| Crystal | Space group | Method | Remark | Result | expt. |
|---|---|---|---|---|---|
| amorphous Sb46Te39Se15 | - | r²SCAN+rVV10 | a learned potential made the glass | gravimetric density 5.735 g/cc; Young's modulus (Y) 19.511 GPa; CN_avg 2.696; mean nearest-neighbour bond distance 2.846 Å; ΔEf -0.030 eV/atom | - |
| Si₀.₇₃Y₀.₁₅Al₀.₁₂O₁.₀₃N₀.₅₆ glass | - | a learned potential | - | specific mass 3.100 g/cc; number density of atoms 78.691 atoms/nm³; mean cationic coordination number 4.384 | - |
| monoclinic CuPdF₄ | C2/m, #12 | r2SCAN meta-GGA | - | volumetric mass density 5.33 g/cc; E_compound − E_competing phases 8 meV per atom; cohesive energy per atom 3.53 eV/atom | - |
| tetragonal SrCu₃O₄ | P4/mmm, #123 | r²SCAN+U | - | volumetric mass density 5.34 g/cc; E_compound − E_competing phases 33 meV per atom | - |
| amorphous Fe40Ni39Hf11B10 | - | r2SCAN meta-GGA | a learned potential made the glass | specific mass 9.28 g/cc | - |
| monoclinic Mg₂Y₂MnS₆ | C2/m, #12 | r2SCAN meta-GGA | - | volumetric mass density 3.379 g/cc; nearest-neighbor distance averaged over all atoms 2.579 Å; cell parameter a 6.593 Å; cell parameter along the b axis 11.57 Å; length of lattice vector c 6.449 Å; angle β between the conventional lattice vectors a and c 108.8 ° | - |
| hexagonal Ni₃GaSi₂ | P6/mmm, #191 | r2SCAN meta-GGA | - | volumetric mass density 6.467 g/cc; nearest-neighbor distance averaged over all atoms 2.362 Å; cell parameter a 4.888 Å; length of lattice vector c 3.747 Å; average nearest-neighbor distance at the 6-coordinate Ga site 2.444 Å | - |
| Hg3Sc2S6 | R-3 | r²SCAN+rVV10 | - | volumetric mass density 5.20 g/cc; E_compound − E_competing phases 178 meV per atom; cohesive energy per atom 3.61 eV/atom | - |
| orthorhombic Sr₂Cu₃O₅ | Immm, #71 | r²SCAN+U | - | volumetric mass density 5.97 g/cc; E_compound − E_competing phases 34 meV per atom | - |
| NdN | P63mc | DFT-LDA | - | volumetric mass density 6.88 g/cc; E_compound − E_competing phases 101 meV per atom | NdN (cubic, Fm-3m): density 7.69 g/cm³ (298 K) |
| SiO₂–TiO₂ glass (88 mol% SiO₂, 12 mol% TiO₂) | - | r²SCAN+rVV10 | a learned potential made the glass | gravimetric density 2.378 g/cc; Young's modulus (Y) 68.557 GPa; mean cationic coordination number ⟨CN⟩ 4.040; mean nearest-neighbour bond distance 1.647 Å; ΔEf -2.997 eV/atom | - |
| (ZnO)₀.₇₂₉(ZrO₂)₀.₂₂₉(In₂O₃)₀.₀₄₂ glass | - | r²SCAN+rVV10 | a learned potential made the glass | specific mass 5.60 g/cc | - |